{"compound": "KScO2", "space_group": "R-3m", "system": "at 300 K", "method": "r²SCAN", "κL [W/(m K)]": 9.9, "lattice thermal conductivity without isotope scattering [W/(m K)]": 10, "κL at 100 nm grain size [W/(m K)]": 7.3, "lattice contribution to the thermal diffusivity [mm²/s]": 4.0, "heat capacity at constant volume (Cv) [MJ/(m³ K)]": 2.50, "heat-capacity-weighted anharmonic linewidth-to-frequency ratio in percent": 1.9}